Crystal, Symmetry, Method, Remark, Pugh's ratio B/G, P-wave velocity VP [km/s], Shear sound velocity [km/s], vm [km/s], Debye characteristic temperature [K], Amorphous limit of the lattice thermal conductivity [W/m-K]
Pd₆SnTeS, "I4mm, #107", DFT-r2SCAN, "metallic, and in good metals electrons carry most of the heat", 3.61, 4.08, 1.84, 2.07, 237, 0.64
CaPdAu₆, "P4/mmm, #123", DFT-r2SCAN, "metallic, and in good metals electrons carry most of the heat", 8.71, 3.01, 0.95, 1.08, 123, 0.40
Au3InSn, Pmmn, DFT-r2SCAN, "metallic, and in good metals electrons carry most of the heat", 8.36, 2.78, 0.89, 1.02, 109, 0.33
La5Pt4AuAl15, I4mm, DFT-r2SCAN, "metallic, and in good metals electrons carry most of the heat", 1.95, 4.91, 2.71, 3.02, 329, 0.77
YSc5, Cm, DFT-r2SCAN, "metallic, and in good metals electrons carry most of the heat", 1.56, 5.47, 3.22, 3.57, 357, 0.75
ZrW4Mo5, P4/mmm, DFT-r2SCAN, "metallic, and in good metals electrons carry most of the heat", 2.11, 5.59, 3.02, 3.37, 396, 1.0
LaPdAg₂In₄, "R3̄m, #166", DFT-r2SCAN, "metallic, and in good metals electrons carry most of the heat", 3.38, 3.46, 1.60, 1.80, 190, 0.46
Mg3N2, Ia-3, DFT-r2SCAN, -, 1.39, 9.23, 5.59, 6.18, 798, 2.1
Ba₂NiPdSb₂, "P6̄m2, #187", r²SCAN+rVV10, "metallic, and in good metals electrons carry most of the heat", 2.32, 3.72, 1.94, 2.18, 211, 0.45
TiSn(BO₃)₂, "R3̄, #148", DFT-r2SCAN, -, 2.23, 6.76, 3.58, 4.00, 533, 1.6
Y₂Pd₅Au, "I4/mmm, #139", DFT-r2SCAN, "metallic, and in good metals electrons carry most of the heat", 2.16, 4.55, 2.43, 2.72, 312, 0.78
La₂IrGa₂, "C2/m, #12", DFT-r2SCAN, "metallic, and in good metals electrons carry most of the heat", 5.00, 3.28, 1.30, 1.48, 152, 0.39
Ba6PN2F3, C2/m, r²SCAN+rVV10, -, 2.60, 3.51, 1.77, 1.99, 204, 0.47
TaPt₅Cu₂, "I4/mmm, #139", DFT-r2SCAN, "metallic, and in good metals electrons carry most of the heat", 2.69, 4.43, 2.21, 2.48, 302, 0.83
C14H30N2O14, P-1, r²SCAN+rVV10, -, 2.74, 4.45, 2.20, 2.47, 371, 1.3
Sr₃Rh₄Si₄, "I4̄3m, #217", DFT-r2SCAN, "metallic, and in good metals electrons carry most of the heat", 2.15, 5.44, 2.91, 3.25, 359, 0.86